Simulation summary

We ran DFT-r2SCAN on LaRhPdGe2 in P4/nmm and found that its energy above hull is 15 meV/atom, its cohesive energy is 5.16 eV/atom, its states at Fermi level is 0.57 per eV per atom, its unenhanced Sommerfeld coefficient is 6.70 mJ/(mol K²) and its density is 8.58 g/cm³.
We ran DFT-r2SCAN on Zr₂Co₂Au in P4/mbm and found that its energy above hull is 26 meV/atom, its cohesive energy is 5.23 eV/atom, its states at Fermi level is 0.62 per eV per atom, its unenhanced Sommerfeld coefficient is 7.30 mJ/(mol K²), its density is 10.05 g/cm³ and its formation energy with spin-orbit coupling is -0.392 eV/atom.
When ScZrCu2Sn2 in P3m1 is calculated with DFT-r2SCAN, the energy above hull is 20 meV/atom, the cohesive energy is 4.50 eV/atom, the states at Fermi level is 0.43 per eV per atom, the unenhanced Sommerfeld coefficient is 6.12 mJ/(mol K²), the density is 7.33 g/cm³ and the formation energy with spin-orbit coupling is -0.500 eV/atom.
We ran DFT-r2SCAN on Ba₃CrN₃ in P6₃/m and found that its vibrational entropy (50 K) is 31.5 J/(mol K), its vibrational entropy (100 K) is 82.6 J/(mol K), its vibrational entropy (200 K) is 161.7 J/(mol K), its vibrational entropy (298 K) is 217.7 J/(mol K), its vibrational entropy (600 K) is 326.9 J/(mol K) and its vibrational entropy (1000 K) is 413.0 J/(mol K).
When Co₃N in P6₃22 is calculated with DFT-r2SCAN, the heat capacity at constant pressure at 300 K is 86.8 J/(mol K), the specific heat at 300 K is 0.455 J/(g K) and the electrons part of heat capacity is 2.0 J/(mol K).
We ran DFT-r2SCAN on CaAu3Al7 in R-3c and found that its vibrational entropy (50 K) is 31 J/(mol K), its vibrational entropy (100 K) is 103 J/(mol K), its vibrational entropy (200 K) is 238 J/(mol K), its vibrational entropy (298 K) is 333 J/(mol K), its vibrational entropy (600 K) is 517 J/(mol K) and its vibrational entropy (1000 K) is 654 J/(mol K).
We ran DFT-r2SCAN on BaMg₃Si₂ in C2/m and found that its energy above hull is 50 meV/atom, its cohesive energy is 3.05 eV/atom, its states at Fermi level is 0.33 per eV per atom, its unenhanced Sommerfeld coefficient is 4.74 mJ/(mol K²) and its density is 3.06 g/cm³.
We ran r2SCAN+rVV10 on BiSb3Se6 in P21/m and found that its isochoric heat capacity (50 K) is 124 J/(mol K), its isochoric heat capacity (100 K) is 199 J/(mol K), its isochoric heat capacity (200 K) is 235 J/(mol K), its isochoric heat capacity (298 K) is 243 J/(mol K), its isochoric heat capacity (600 K) is 248 J/(mol K) and its isochoric heat capacity (1000 K) is 249 J/(mol K).
We ran PBEsol+DMFT on TiIrP in P6̄2m and found that its electronic heat capacity coefficient γ is 7.116 mJ/(mol K²).
We ran DFT-r2SCAN on Ag₅Al in Cm and found that its energy above hull is 29 meV/atom, its cohesive energy is 3.01 eV/atom, its states at Fermi level is 0.26 per eV per atom, its unenhanced Sommerfeld coefficient is 3.60 mJ/(mol K²) and its density is 9.28 g/cm³.
We ran r2SCAN+U on Mg₆NiMnO₈ in P4/mmm and found that its isochoric heat capacity (50 K) is 13 J/(mol K), its isochoric heat capacity (100 K) is 83 J/(mol K), its isochoric heat capacity (200 K) is 230 J/(mol K), its isochoric heat capacity (298 K) is 306 J/(mol K), its isochoric heat capacity (600 K) is 371 J/(mol K) and its isochoric heat capacity (1000 K) is 389 J/(mol K).
We ran DFT-r2SCAN on ordered LaIn₀.₅Al₁.₅ in Fmmm and found that its energy above hull is 22 meV/atom, its cohesive energy is 4.06 eV/atom, its states at Fermi level is 0.50 per eV per atom, its unenhanced Sommerfeld coefficient is 3.54 mJ/(mol K²) and its density is 4.92 g/cm³.
We ran PBEsol+DMFT on the (010) surface of La5CoAu2 in Pbam (12.4 Å film) and found that its electronic heat capacity coefficient γ is 14.648 mJ/(mol K²).
We ran PBEsol+DMFT on NiW3B4 in Cm (+5.4% shear strain between [100] and [010]) and found that its electronic heat capacity coefficient γ is 6.784 mJ/(mol K²).
We ran PET-OMAD-S (machine-learned potential) on CuPb2P3 in Imm2 and found that its lowest optical phonon at the zone centre (negative if imaginary) is 41.16 cm⁻¹, its mean linear thermal expansion coefficient at 300 K is 7.882 10⁻⁶/K, its mean Grüneisen parameter at 300 K is 0.899, its heat capacity at constant pressure at 300 K is 139.62 J/(mol K) and its entropy at 298.15 K is 225.42 J/(mol K).
We ran PBEsol+DMFT on VSb₃N₅ in Cm and found that its electronic heat capacity coefficient γ is 5.598 mJ/(mol K²).
When LuCu2O4 in I41/a (-1% uniaxial strain along [001]) is calculated with PBEsol+DMFT, the electronic heat capacity coefficient γ is 21.707 mJ/(mol K²).
We ran PBEsol+DMFT on Pt₄Ni₆LiAu in I4/mmm and found that its electronic heat capacity coefficient γ is 86.40 mJ/(mol K²).
We ran DFT-r2SCAN on Mg₄Pd₅Bi in P4/mmm and found that its energy above hull is 35 meV/atom, its cohesive energy is 3.56 eV/atom, its states at Fermi level is 0.36 per eV per atom, its unenhanced Sommerfeld coefficient is 8.4 mJ/(mol K²), its density is 8.28 g/cm³ and its formation energy with spin-orbit coupling is -0.581 eV/atom.
When Sr3VN3 in Cmcm is calculated with DFT-r2SCAN, the vibrational entropy (50 K) is 16.1 J/(mol K), the vibrational entropy (100 K) is 57.4 J/(mol K), the vibrational entropy (200 K) is 131.6 J/(mol K), the vibrational entropy (298 K) is 186.2 J/(mol K), the vibrational entropy (600 K) is 296.8 J/(mol K) and the vibrational entropy (1000 K) is 382.9 J/(mol K).
We ran PET-OMAD-S (machine-learned potential) on Nb in Fd3̄m and found that its lowest optical phonon at the zone centre (negative if imaginary) is 110.4 cm⁻¹, its mean linear thermal expansion coefficient at 300 K is 7.208 10⁻⁶/K, its mean Grüneisen parameter at 300 K is 1.578, its heat capacity at constant pressure at 300 K is 24.18 J/(mol K) and its entropy at 298.15 K is 37.92 J/(mol K). In experiments on Nb (Im-3m), the linear thermal expansion coefficient is 7.31 10⁻⁶/K (293 K), the Grüneisen parameter is 1.68 and the heat capacity is 25.3 J/(mol K) (annealed). In experiments on Nb (bcc, Im-3m), the standard entropy is 36.5 J/(mol K) (298 K, uncertain).
When non-crystalline Hf₁₅.₅Zr₁₀.₇La₁₀.₃Al₃.₂O₃₄.₉N₂₅.₃ is calculated with r2SCAN+rVV10 (remark: a learned potential made the glass), the vibrational entropy at 300 K is 2.59 k_B per atom and the zero-point energy is 64.5 meV/atom.
We ran r2SCAN+U on GaCrSnO6 in P42nm and found that its vibrational entropy (50 K) is 6.3 J/(mol K), its vibrational entropy (100 K) is 30.6 J/(mol K), its vibrational entropy (200 K) is 92.7 J/(mol K), its vibrational entropy (298 K) is 151.2 J/(mol K), its vibrational entropy (600 K) is 283.5 J/(mol K) and its vibrational entropy (1000 K) is 392.4 J/(mol K).
When Eu4Cl9 in C2/c is calculated with r2SCAN+rVV10, the energy above hull is 0.0 meV/atom, the cohesive energy is 4.47 eV/atom, the states at Fermi level is 1.31 per eV per atom, the unenhanced Sommerfeld coefficient is 40.2 mJ/(mol K²) and the density is 4.58 g/cm³.
When Ta₂NbMo in P4/mmm is calculated with DFT-r2SCAN, the energy above hull is 25 meV/atom, the cohesive energy is 7.09 eV/atom, the states at Fermi level is 1.09 per eV per atom, the unenhanced Sommerfeld coefficient is 10.32 mJ/(mol K²), the density is 13.2 g/cm³ and the formation energy with spin-orbit coupling is -0.098 eV/atom.
When Co₄ZnAl₃ in P4/mmm is calculated with PBEsol+DMFT, the electronic heat capacity coefficient γ is 7.680 mJ/(mol K²).
We ran DFT-r2SCAN on Mg₈PdAu₂ in Immm and found that its energy above hull is 37 meV/atom, its cohesive energy is 2.66 eV/atom, its states at Fermi level is 0.32 per eV per atom, its unenhanced Sommerfeld coefficient is 8.4 mJ/(mol K²), its density is 5.51 g/cm³ and its formation energy with spin-orbit coupling is -0.434 eV/atom.
When Ni₄AuSn₃ in P4/mmm (keeping the Ni₄AuGa₃ lattice) is calculated with PBEsol+DMFT, the electronic heat capacity coefficient γ is 7.168 mJ/(mol K²).
When wurtzite GaP in P63mc is calculated with PET-OMAD-S (machine-learned potential), the mean linear thermal expansion coefficient at 300 K is 5.488 10⁻⁶/K, the mean Grüneisen parameter at 300 K is 0.707, the heat capacity at constant pressure at 300 K is 44.10 J/(mol K) and the entropy at 298.15 K is 54.84 J/(mol K). As measured, GaP (F-43m) has a Grüneisen parameter of 0.76 (high-temperature value, thermal expansion). As measured, GaP (cubic, F-43m) has a standard entropy of 52.3 J/(mol K) (298 K). As measured, GaP (zincblende, F-43m) has a linear thermal expansion coefficient of 5.3 10⁻⁶/K (300 K) and a heat capacity of 44.1 J/(mol K) (298.15 K).
We ran PBEsol+DMFT on YFeB in P4/nmm and found that its electronic heat capacity coefficient γ is 11.745 mJ/(mol K²).
When SrNiRuGe₂ in I4̄m2 is calculated with PBEsol+DMFT, the electronic heat capacity coefficient γ is 4.325 mJ/(mol K²).
We ran DFT-r2SCAN on Ru3Se8 in R-3 and found that its energy above hull is 67 meV/atom, its cohesive energy is 3.92 eV/atom, its states at Fermi level is 0.50 per eV per atom, its unenhanced Sommerfeld coefficient is 13.0 mJ/(mol K²) and its density is 7.13 g/cm³.